With r2SCAN+rVV10, we obtain for a neutral sulfur vacancy (V(S)) in KRbS (Pnma) (under sulfur-rich conditions) a formation energy of the unrelaxed defect of 4.77 eV and a ΔM_tot of 0.0 μ_B.

Calculations on Cl6KLi2Y (R3) with r2SCAN+rVV10 yield an in-plane electron effective mass m*_ab of 11 m₀ and an electron effective mass along c of 10 m₀.